Calculated properties

crystal, space group, system, method, remark, result
Cd4TeSe3, Pmm2, -, r2SCAN+rVV10, without LO-TO splitting, highest optical phonon frequency at Γ 188 1/cm
copper uranium oxide CuU3O10, P-1, -, r2SCAN+U, -, calculated band-gap energy 1.65 eV
aluminum vanadium oxide AlV2O4, Cm, -, r2SCAN+U, -, G 94 GPa; elastic modulus (E) 247 GPa
TaZr2S6, P-3m1, on the lattice of TaZr2Se6, rVV10, -, electronic DOS in a window of about ±0.2 eV centered on the Fermi energy 0.372 states/eV per atom
In0.5Al0.5As–InAs0.4375P0.5625 heterointerface grown on InP(001), -, -, HSE06+SOC, -, conduction band offset ΔE_c (positive if lower in the first layer) -0.432 eV; valence band offset ΔE_v (positive if lower in the second layer) -0.101 eV; calculated bandgap of the first layer 1.429 eV; calculated bandgap of the second layer 0.896 eV
scandium aluminum nitride Sc3AlN4, I4/mmm, +0.5% biaxial strain in the (001) plane, HSEsol, -, calculated smallest valence-to-conduction band gap at the same k-point 1.310 eV
indium aluminum antimonide In2AlSb3, I-4m2, "(100) surface, top layer In2AlSb3, then In2AlSb3, from the bulk band edges", DFT-HSE06, -, conduction band minimum below the vacuum level 3.98 eV
double perovskite Ca2InSbO6, -, conduction electrons, r2SCAN+SOC, -, thermopower at 600 K for a doping level of 1e+18 cm⁻³ -472 uV/K; thermopower at 600 K for a doping level of 1e+19 cm⁻³ -277 uV/K; thermopower at 600 K for a doping level of 1e+20 cm⁻³ -109 uV/K
manganese platinum silicide MnPt7Si2, I4/mmm, -, DFT-r2SCAN, "metallic, and in good metals electrons carry most of the heat", K/G 2.87; longitudinal sound velocity 4.52 km/s; v_t 2.20 km/s; average elastic wave velocity v_m 2.47 km/s; θ_Debye 297 K; minimum lattice thermal conductivity 0.81 W m-1 K-1
YCuOSe, P4/nmm, Zr on the Y site (ZrY), r2SCAN with HSE06 band edges, -, (+/0) defect level above the top of the valence band 1.79 eV; (+/0) defect level below the bottom of the conduction band 0.64 eV; (0/−) defect level above the top of the valence band 1.96 eV; (0/−) defect level below the bottom of the conduction band 0.47 eV
KCu2F5, C2/c, -, DFT-r2SCAN, -, CBM effective mass 7.50 m_e
La2Ga2IBr, P3m1, -, r2SCAN+rVV10, -, DOS at E_F with SOC 0.13 per eV per atom
P3121 BeF2(10-11) on Fm-3m SrS(100), -, -, r2SCAN+rVV10 with HSE06 band edges, -, valence band offset ΔE_v (positive if lower in the substrate) -5.85 eV; conduction band offset ΔE_c (positive if lower in the substrate) 1.80 eV
PbCo2(AsO4)2, R-3, -, r2SCAN+U, -, magnitude of the spin contribution to the cobalt magnetic moment in the presence of SOC 2.61 Bohr magnetons
La3Au2O, C2/c, -, DFT-r2SCAN, -, orbital-resolved DOS at E_F for La 5d (eV⁻¹ per La atom) 0.92; orbital-resolved DOS at E_F for La 4f (eV⁻¹ per La atom) 0.12; orbital-resolved DOS at E_F for Au 5d (eV⁻¹ per Au atom) 0.059; orbital-resolved DOS at E_F for O 2p (eV⁻¹ per O atom) 0.062
thallium thorium telluride Tl9ThTe6, I4/m, -, r2SCAN+rVV10, -, mean Tl Bader volume 29.6 Å3; mean Th Bader volume 24.1 Å3; mean Te Bader volume 39.2 Å3
beta-Si3N4, -, P–vacancy complex (PSi–VSi), PBE0, the host may rearrange around P_Si–v_Si(-2); P_Si–v_Si can rearrange into a lower defect; v_Si can rearrange into a lower defect, "complex binding energy (P_Si[+] + Vac_Si[3−] -> (P_Si-Vac_Si)[2−], energy cost of separating the pair) 2.30 eV"
RbLiCN2, P2/c, -, DFT-r2SCAN, -, d_NN(C–N) 1.23 Å; d_NN(Li–N) 2.10 Å; d_NN(Rb–N) 2.97 Å
lithium zinc hydride Li2ZnH4, Pnma, -, DFT-r2SCAN, -, mean Li Bader volume 3.7 Å3; mean Zn Bader volume 14.9 Å3; mean H Bader volume 11.1 Å3
barium praseodymium ruthenium oxide Ba2PrRuO6, C2/m, -, DFT-r2SCAN, -, d_NN(Ru–O) 1.96 Å; d_NN(Pr–O) 2.34 Å; d_NN(Ba–O) 2.77 Å
Ag4Hg3Sn2Se9, P1, -, HSE06+SOC, -, thermopower of the undoped material at 600 K assuming DOS-proportional scattering -798 uV/K; thermopower of the undoped material at 900 K assuming DOS-proportional scattering -525 uV/K
cadmium zinc oxide CdZn4O5, I-4m2, -, ensemble Monte Carlo (on r2SCAN's valleys corrected by HSE06), still rising where the simulation ends, peak drift velocity v_p of electrons 2.50 10⁷ cm/s
intermetallic RhPd2In4, I4/mmm, -, DFT-r2SCAN, -, λ at the reflectance dip 630 nm; reflectance at the local minimum of the reflection spectrum 42 %
AuGe13Si17P, Pm, -, DFT-r2SCAN, -, 3p-projected electron count per Si site in the occupied bands 2.7; occupied Si 3p band center relative to the Fermi level -4.07 eV; 3p-projected electron count per P site in the occupied bands 3.7; occupied P 3p band center relative to the Fermi level -4.24 eV
BiSiSe3, R-3, "S on the Se site (SSe), in the growth that favours it most", r2SCAN+rVV10 with HSE06 band edges, further charges may be stable, defect formation enthalpy with the Fermi energy at midgap 0.19 eV
barium calcium ruthenium oxide Ba3CaRu2O9, P6_3/mmc, -, r2SCAN and HSE06, has imaginary modes, maximum polar LO phonon wavenumber 779 1/cm
gallium zirconium nitride GaZr3N2, P6_3/mmc, -, DFT-r2SCAN, -, bulk elastic modulus 181 GPa
intermetallic Sc3Mg2Pd3(10-12) slab, P6_3/mcm, -, DFT-r2SCAN, -, E_surf 1.16 J/m2
calcium bismuth iridium oxide Ca2BiIrO8, Cmmm, 193Ir nuclear gamma resonance (NGR) spectrum, DFT-r2SCAN, -, Ir isomer shift δ (vs. Ir metal) 1.83 mm/s
orthorhombic CrSBr (001)/tetragonal AlInAs2 (112) [zincblende (110)], -, -, r2SCAN+rVV10, -, interfacial work of separation 0.183 J/m2; shortest interfacial contact distance 3.72 Å; interface dipole 0.187 eV
Sc5GeS5, C2/m, -, r2SCAN with the coupling to phonons, -, "γ (r2SCAN, with SOC correction if any) 6.45 mJ/(mol K²)"
LiZrNO, Pmmn, -, OFR2, doubtful, m_h* (harmonic average over directions) 0.456 m_e